Simulation summary

- Rb3Mn2O8 (R-3m): hybrid DFT (HSE06) theoretical Eg^dir 0.29 eV
- Tl2AgScCl6 (R-3): hybrid DFT (HSE06) theoretical Eg^dir 4.63 eV, theoretical band gap with SOC 4.43 eV, theoretical minimum vertical band gap in the presence of SOC 4.48 eV
- RbTlNiBr4 (P2_1/m): hybrid DFT (HSE06) theoretical Eg^dir 3.08 eV, theoretical band gap with SOC 2.99 eV
- Ag2CdSiTeS3 (Cm): B3LYP theoretical Eg^dir 1.90 eV, theoretical band gap with SOC 1.70 eV, ρ 4.64 g/cm³, energy relative to competing phases 85 meV atom⁻¹
- Au3AlO4 (Cccm): hybrid DFT (HSE06) theoretical Eg^dir 0.62 eV
- zinc blende magnesium sulfide: HSE06+D3 theoretical Eg^dir 4.73 eV, ρ 2.14 g/cm³, energy relative to competing phases 116 meV atom⁻¹; vs experimental value: MgS (cubic, Fm-3m): density = 2.68 g/cm³ (298 K)
- Rb2ZnU2S6 (C2/m): hybrid DFT (HSE06) theoretical Eg^dir 2.39 eV
- C20H24N2 (P-1): r2SCAN+rVV10 theoretical Eg^dir 2.63 eV
- EuSbBS4 (Pnma): DFT (r2SCAN) theoretical Eg^dir 0.36 eV, theoretical band gap with SOC 0.17 eV
- Cs3CoCl7 (P21/c): hybrid DFT (HSE06) theoretical Eg^dir 1.30 eV
- Sc6WO12 (R-3): hybrid DFT (HSE06) theoretical Eg^dir 4.83 eV, theoretical band gap with SOC 4.61 eV
- LiCuInF6 (P4_2nm): DFT (r2SCAN) theoretical Eg^dir 1.12 eV
- Ni3Pa2O8 (C2/m): hybrid DFT (HSE06) theoretical Eg^dir 4.00 eV, theoretical band gap with SOC 3.85 eV
- γ-germanium telluride (Pnma): hybrid DFT (HSE06) theoretical Eg^dir 0.59 eV
- Ni5OF8 (P-1): r2SCANh theoretical Eg^dir 3.69 eV, ρ 4.98 g/cm³, energy relative to competing phases 61 meV atom⁻¹
- Li2SrSiTe4 (I-42m): hybrid DFT (HSE06) theoretical Eg^dir 1.32 eV